{"formula": "Zn2In2S5", "sg": "P63mc", "xc": "HSE06 with spin–orbit coupling", "undoped Seebeck coefficient (a, 600 K) [μV/K]": -288, "undoped Seebeck coefficient (a, 900 K) [μV/K]": -171}
{"formula": "Sb4O2S3", "sg": "P-1", "xc": "r2SCAN+rVV10", "elastic constant (C24) [GPa]": -5.4, "elastic constant (C25) [GPa]": 4.0, "elastic constant (C26) [GPa]": -0.1, "elastic constant (C34) [GPa]": 2.2, "elastic constant (C35) [GPa]": 0.6, "elastic constant (C36) [GPa]": 1.0}
{"formula": "Ba2TiS4", "sg": "Pnma", "case": "La at the Ba position, Wyckoff 4c, x = 0.02, y = 0.25, z = 0.17", "xc": "r2SCAN+rVV10 with HSE06 band edges", "remark": "further charges may be stable", "zero phonon line (hole capture at charge 0) [eV]": 2.48, "relaxation energy (hole capture at charge 0) [eV]": 0.45, "mean phonon energy (hole capture at charge 0) [meV]": 33, "lower bound on the Huang Rhys factor (hole capture at charge 0)": 13.8, "classical barrier to nonradiative capture (hole capture at charge 0) [eV]": 2.31, "emission peak if radiative (hole capture at charge 0) [eV]": 2.03}
{"formula": "LiFeWO4Cl", "sg": "P21/m", "xc": "r2SCAN+U shifted to the HSE06 gap", "refractive index at 589 nm (along b)": 1.90, "refractive index at 589 nm (at 24° from a)": 1.92, "refractive index at 589 nm (at 26° from c)": 1.95}
{"formula": "Ni2TiO4", "sg": "Fd-3m", "case": "temperature: 300", "xc": "r2SCAN+U", "remark": "without scattering by spins", "lattice thermal conductivity in its best direction at 300 K by the Boltzmann equation in r2SCAN+U [W/(m K)]": 24.31, "mean lattice thermal conductivity with one isotope of each element at 300 K by the Boltzmann equation in r2SCAN+U [W/(m K)]": 24.74, "lattice thermal conductivity along a at 300 K by the Boltzmann equation in r2SCAN+U [W/(m K)]": 24.31, "lattice thermal conductivity along b at 300 K by the Boltzmann equation in r2SCAN+U [W/(m K)]": 24.31, "lattice thermal conductivity along c at 300 K by the Boltzmann equation in r2SCAN+U [W/(m K)]": 24.31}
{"formula": "YTa3Se6", "sg": "P6322", "xc": "r2SCAN shifted to the HSE06 gap", "refractive index at long wavelengths": 3.46, "electronic permittivity": 12.0, "refractive index at 589 nm": 4.31, "birefringence at long wavelengths": 0.402, "birefringence at 589 nm": 1.296, "onset of direct absorption at 1 per μm [eV]": 1.36}
{"formula": "Pb2Sb2O7", "sg": "Fd-3m", "xc": "r2SCAN", "states at the Fermi level per eV per atom of its element (Pb 6s)": 0.51, "states at the Fermi level per eV per atom of its element (Pb 6p)": 0.046, "states at the Fermi level per eV per atom of its element (Sb 5s)": 0.060, "states at the Fermi level per eV per atom of its element (Sb 5p)": 0.004, "states at the Fermi level per eV per atom of its element (O 2p)": 0.38}
{"formula": "La2CuAl3", "sg": "Fmmm", "xc": "r2SCAN", "interband ε2 (0.5 eV)": 44, "interband ε2 (0.75 eV)": 31, "interband ε2 (1 eV)": 26, "interband ε2 (1.25 eV)": 25, "interband ε2 (1.5 eV)": 16, "interband ε2 (2 eV)": 16}
{"formula": "HfZr2Cu4Si4", "sg": "Immm", "xc": "r2SCAN", "reflectance (450 nm) [%]": 53, "reflectance (550 nm) [%]": 51, "reflectance (633 nm) [%]": 49, "reflectance (650 nm) [%]": 48}
{"formula": "Sr3Pd2(0001) surface", "sg": "P63/mmc", "xc": "r2SCAN", "surface energy [J/m²]": 0.3}
{"formula": "W2SSe2Te", "sg": "P3m1", "case": "+1.6% biaxial strain in the (0001) plane", "xc": "optB86b-vdW", "volume [Å³ per atom]": 22}
{"formula": "V3Ge(100) (Pm-3n) on a GeO2(10-11) (P3121) substrate", "xc": "r2SCAN+rVV10 with HSE06 band edges", "remark": "this method failed a lab check: a barrier's change between two metals on one substrate", "electron barrier [eV]": 0.40, "hole barrier [eV]": 5.03}
{"formula": "EuCuCmTe3", "sg": "Cmcm", "xc": "r2SCAN+rVV10", "sizes of spin moments (with spin-orbit coupling, Eu) [μB]": 6.87, "sizes of spin moments (with spin-orbit coupling, Cm) [μB]": 6.65, "net spin moment (with spin-orbit coupling) [μB per formula unit]": 6.96}
{"formula": "BaAl2S4", "sg": "P4/nbm", "case": "600 K", "xc": "r2SCAN+rVV10", "lattice thermal conductivity within one 100 nm grain (a) [W/(m K)]": 1.1, "lattice thermal conductivity within one 100 nm grain (b) [W/(m K)]": 1.1, "lattice thermal conductivity within one 100 nm grain (c) [W/(m K)]": 4.8}
{"formula": "PtCu5Zn6", "sg": "Immm", "case": "(001) surface, 11.5 Å film", "xc": "SG4", "density of states within about 0.2 eV of the Fermi level [states/eV per atom]": 0.353}
{"formula": "AgBi2InS5", "sg": "Cmc21", "case": "In-on-Bi antisite, Wyckoff position 4a (0, 0.35, 0.28)", "xc": "r2SCAN with HSE06 band edges", "remark": "further charges may be stable", "unpaired electrons (charge 0)": 0.00, "unpaired electrons (charge -1)": 1, "unpaired electrons (charge -2)": 0.00}
{"formula": "Li6Zr6HCl18", "sg": "P1", "xc": "r2SCAN", "energy above hull [meV/atom]": 8, "cohesive energy [eV/atom]": 4.18, "density [g/cm³]": 3.10}
{"formula": "CaIn2SnO6", "sg": "R3", "case": "pressurized to 6 GPa", "xc": "r2SCAN", "volume [Å³ per atom]": 13}
{"formula": "YMnC2(11-20) surface", "sg": "P63/mmc", "case": "t_film = 5.0 Å", "xc": "PBEsol+DMFT", "remark": "doubtful: the cells may differ in a second way, such as a distortion that only some of them made, so their differences needn't come from the stated change", "largest lasting moment of a d shell in the paramagnet [μB]": 1.767, "largest instantaneous moment of a d shell [μB]": 2.526}
{"formula": "Sc4MgIr3", "sg": "R-3m", "xc": "r2SCAN", "interband ε2 (3 eV)": 10, "interband ε2 (5 eV)": 13}
{"formula": "Ca2YCu9", "sg": "R-3m", "xc": "r2SCAN", "volume [Å³ per atom]": 16}
{"formula": "LaCu3Mo6As2S6", "sg": "R-3", "xc": "r2SCAN", "magnetic moment [μB per atom]": 0.0}
{"formula": "Cu3MoAs2", "sg": "P-4m2", "xc": "PBEsol", "bulk modulus [GPa]": 145}
{"formula": "In7GaP8", "sg": "F-43m", "case": "P on Ga's site", "xc": "r2SCAN+rVV10 with HSE06 band edges", "remark": "further charges may be stable", "zero phonon line (electron capture at charge +2) [eV]": 0.77, "relaxation energy (electron capture at charge +2) [eV]": 0.20, "mean phonon energy (electron capture at charge +2) [meV]": 30, "lower bound on the Huang Rhys factor (electron capture at charge +2)": 6.9, "classical barrier to nonradiative capture (electron capture at charge +2) [eV]": 0.40, "emission peak if radiative (electron capture at charge +2) [eV]": 0.57}
{"formula": "ordered In0.75Al0.25Bi", "sg": "P-4m2", "xc": "PET-OMat-S (machine-learned potential)", "elastic constant C44 [GPa]": 21.04, "Poisson's ratio (Hill average)": 0.296, "longitudinal speed of sound in a polycrystal [km/s]": 2.849, "transverse speed of sound in a polycrystal [km/s]": 1.532, "elastic Debye temperature [K]": 150.8}
{"formula": "ZnSn2O5", "sg": "Cmcm", "case": "vacancy on the Sn sublattice, in the growth regime where the defect forms most readily", "xc": "r2SCAN with HSE06 band edges", "remark": "further charges may be stable", "formation energy with Fermi level in mid gap [eV]": 5.85}
{"formula": "V2CS2", "sg": "P-3m1", "case": "freestanding sheet, 2L", "xc": "rVV10", "cleavage energy [J/m²]": 0.5}
{"formula": "NaCdAs", "sg": "Pnma", "case": "(001) surface, 16.0 Å film", "xc": "HSE06", "calculated band gap [eV]": 0.4}
{"formula": "Rh2O3(II)-type In2O3", "case": "+3% equibiaxial strain in (001)", "xc": "PBE0", "calculated smallest direct gap [eV]": 2.929, "measured": "unstrained In2O3 (cubic bixbyite, Ia-3): optical gap 3.75 eV"}
{"formula": "2H-CuInO2", "sg": "P63/mmc", "case": "(10-10) surface, ending in CuO2 over 2 In, from the bulk band edges", "xc": "HSE06", "surface ionization energy [eV]": 5.9}
{"formula": "SrMgZnSi2", "sg": "P42/mmc", "xc": "TM", "volume [Å³ per atom]": 20}
{"formula": "Cu2InO4(101) surface", "sg": "I41/a", "case": "top layer O, then O and 3 Cu, from the bulk band edges", "xc": "HSE06", "surface ionization energy [eV]": 8.3}